DFT results

compound & space group & system & functional & remark & result \\
\hline
GdNiP & P-6m2 & - & r2SCAN meta-GGA & - & mass per unit volume 7.91 g/cm³; cohesive energy per atom 5.31 eV atom⁻¹; electronic density of states at the Fermi level N(EF) 0.36 per eV per atom \\
NaCu2 & P6/mmm & - & r2SCAN meta-GGA & - & bulk modulus K 34 GPa \\
L12 ScGa3 & Pm-3m & - & optB88-vdW & - & density of electronic states g(E) within roughly 0.2 eV on either side of the Fermi level 0.416 states/eV per atom \\
zinc-blende GeSi & F4̄3m & under 2 GPa & DFT (PBEsol) & doubtful & Tr(κL)/3 at 300 K with zero isotopic mass variance 140.4 W/(m·K) \\
Au₉In₁₃Sr₄ & P6̄m2 & - & r2SCAN meta-GGA & - & net magnetization 0.0 μ_B/atom \\
L12 LaPd₃ & - & - & DFT (PBEsol) & - & lowest zone-centre optic mode frequency (negative when imaginary) 101.6 cm^-1; electron-phonon mass enhancement parameter λ 0.114; electron mean free path (EMFP) at 300 K 27.41 nm \\
AlInSc₂ & Fm3̄m & - & a learned potential, quasi-harmonic to first order, on a structure that the potential relaxed and DFT didn't & - & average linear thermal expansion coefficient at 300 K (machine-learning potential) 14.9 ppm/K; MLIP-predicted mean CLTE, 300 K to 1000 K 15.6 ppm/K; average Grüneisen parameter at 300 K from a machine-learning potential 1.77; thermal pressure coefficient αK_T at 300 K (MLIP) 3.32 MPa/K; linear thermal expansion coefficient along the a axis at 300 K from a machine-learning potential 14.9 ppm/K; b-axis CTE at 300 K (ML potential) 14.9 ppm/K \\
CaCuFSb & P4/nmm & - & r2SCAN meta-GGA & - & mass per unit volume 5.43 g/cm³; decomposition energy (negative if stable) 48 meV per atom; cohesive energy per atom 4.19 eV atom⁻¹; electronic density of states at the Fermi level N(EF) 0.19 per eV per atom \\
MgO: MgO with 2 B and 1 H added, and 2 Mg removed, in charge state +1, structure 8bcfa3 & - & - & PBEsol & - & energy referenced to the starting point -1.97 eV \\
As₂Se₃ & P3̄m1 & - & r²SCAN+rVV10 & - & net magnetization 0.0 μ_B/atom \\
NaPb₃S₅Sb & P1 & - & r²SCAN with spin-orbit coupling & - & Rashba parameter at the VBM (r2SCAN) 0.66 eV Å; ΔE_valley (VBM, r2SCAN) 0.000 meV \\
F₄MoNbO₂ & Imm2 & - & r²SCAN+U & - & calculated energy gap 2.6 eV \\
PdSeO3 & P21/m & - & DFT (PBE) & - & mass per unit volume 4.57 g/cm³; decomposition energy (negative if stable) -9 meV per atom; cohesive energy per atom 3.76 eV atom⁻¹ \\
Si, doped with 10^19.78 cm⁻³ Ga, grown at 1200 °C & - & - & HSE (25% exact exchange in Si, 33% in Ge) defect energies with mass action & - & log₁₀ of the valence-band hole concentration in cm⁻³ 19.78; log₁₀ solid solubility (cm⁻³) 20.06; dopant supersaturation -0.159 eV \\
ZnCr2O4 & Fd-3m & +1.2% biaxial strain in the (001) plane & DFT (PBEsol) & not the ground state & lowest zone-centre optic mode frequency (negative when imaginary) 167.2 cm^-1 \\
SrFI & P4/nmm & - & HSE06 hybrid DFT & - & calculated direct band gap 5.543 eV \\